First-principles data

We ran PET-OMat-S (machine-learned potential) on CrMoN$_{2}$ (P-3m1, No. 164) and found that its lowest optical phonon frequency at Γ (imaginary shown as negative) is -31.78 cm⁻¹. When AuZn$_{4}$ (I4/mmm, No. 139) is calculated with PET-MAD-S 1.6 (machine-learned potential), the lowest optical phonon frequency at Γ (imaginary shown as negative) is 67.89 cm⁻¹. When Zn$_{7}$Se$_{3}$Te$_{4}$ (R3m, No. 160) is calculated with DFT-r2SCAN, the lowest optical phonon frequency at Γ (imaginary shown as negative) is 25.66 cm⁻¹. We ran DFT-PBEsol on A15 V$_{3}$As and found that its lowest optical phonon frequency at Γ (imaginary shown as negative) is 159.1 cm⁻¹. When Ca$_{5}$NbO$_{6}$ (C2/m, No. 12) (under uniaxial strain of +2.4% in the [100] direction) is calculated with DFT-PBEsol, the lowest optical phonon frequency at Γ (imaginary shown as negative) is 169.0 cm⁻¹. We ran DFT-PBEsol on LiLaNCl (R3m) and found that its lowest optical phonon frequency at Γ (imaginary shown as negative) is 76.45 cm⁻¹, its direction-averaged optical dielectric constant is 5.436, its average lattice thermal conductivity at 300 K is 3.339 W/mK, its in-plane (⊥ c) lattice thermal conductivity at 300 K is 4.166 W/mK, its c-axis lattice thermal conductivity at 300 K is 1.686 W/mK and its isotopically pure lattice thermal conductivity κ$_{pure}$ at 300 K, averaged over x, y and z is 3.359 W/mK. We ran DFT-r2SCAN on Ti$_{2}$Bi (I4/mmm, No. 139) and found that its lowest optical phonon frequency at Γ (imaginary shown as negative) is 72.60 cm⁻¹. We ran PET-MAD-S 1.6+D3(BJ) (machine-learned potential) on Li5PS (P4/mmm) and found that its lowest optical phonon frequency at Γ (imaginary shown as negative) is 169.7 cm⁻¹.